Simulation summary

r²SCAN predicts that Ag5Au12Al2 (space group Immm) has a permittivity at 633 nm (ε1) of -17 and a permittivity at 633 nm (ε2) of 5.0.